Computed values

zinc-blende SiGe [F-43m, #216] by MS2 → unit-cell volume 171.2 Å³, number of formula units Z 4, volume per atom 21.40 Å³
GeScBiTe4 [I-4m2, #119] by DFT (r2SCAN) → unit cell volume 445.5 Å³, number of formula units Z 2
half-Heusler ScAuSn [F-43m, #216] by DFT (PBE) → volume of the unit cell 276.2 Å³, number of formula units Z 4, volume per atom 23.02 Å³
Ca2Pd2Pb [Immm, #71] by DFT (r2SCAN) → volume of the conventional unit cell (10 atoms) 234.6 Å³